| Compound | Symmetry | Theory | L* value | CIELAB red-green coordinate a* | Color parameter b* | CIELAB chroma C* |
|---|---|---|---|---|---|---|
| Sc6Mo7 intermetallic | R-3m, #166 | DFT-r2SCAN | 83 | -2 | 6 | 6 |
| CuAl2 (copper dialuminide) | I4/mmm, #139 | DFT-r2SCAN | 89 | 6 | 0.00 | 6 |
| Ta4InC2As | P-6m2 | DFT-r2SCAN | 75 | -1 | 0.00 | 1 |
| TiCu4Zn intermetallic | F-43m, #216 | DFT-r2SCAN | 82 | 0.00 | -7 | 7 |
| TiTe2 (titanium(IV) telluride) | R-3m, #166 | r2SCAN+rVV10 | 62 | -3 | -4 | 5 |
| SmCoGe2 | Cmcm | DFT-r2SCAN | 69 | 1 | -1 | 2 |
| BaLaAg10 intermetallic | Pmmm, #47 | DFT-r2SCAN | 86 | -1 | 9 | 9 |
| Pd8Al2Sb | Imm2 | DFT-r2SCAN | 80 | -1 | 4 | 4 |
| La2Pt3Ga4Sn intermetallic | P-4m2, #115 | DFT-r2SCAN | 77 | 3 | 2 | 3 |
| Ba2MgAu4Ge3 | P-4m2 | DFT-r2SCAN | 79 | -4 | 5 | 7 |
| RhIrCu intermetallic | P63mc, #186 | DFT-r2SCAN | 87 | 1 | 1 | 2 |
| BaSn intermetallic | Cmcm, #63 | DFT-r2SCAN | 71 | 2 | -6 | 6 |
| LaCuGa3 | I-4m2 | DFT-r2SCAN | 79 | -1 | -1 | 2 |
| MnAu4Bi | P4/mmm | DFT-r2SCAN | 84 | -1 | 8 | 8 |
| Cu2AuZn2 | C2/m | DFT-r2SCAN | 87 | 11 | 14 | 18 |
| Cu7P | Fm-3m | DFT-r2SCAN | 87 | 1 | 5 | 5 |